Computed values

europium magnesium molybdenum oxide Eu2MgMoO6 (space group C2/m); r²SCAN; distance to the convex hull 0.0 meV atom⁻¹; atomization energy per atom 5.80 eV/atom; density of states at the Fermi level 0.37 per eV per atom; γ_band 8.7 mJ/(mol K²); ρ 7.15 g/cc